Computed values

Calculations on YZrInGa (space group P4mm, No. 99) (lattice parameters set to ScZrInGa values) with optB88-vdW yield an electronic DOS in a window of about ±0.2 eV centered on the Fermi energy of 0.869 states/eV per atom.
With LDA, we obtain for PdSnBiSb (space group Pm) an electronic DOS in a window of about ±0.2 eV centered on the Fermi energy of 0.355 states/eV per atom.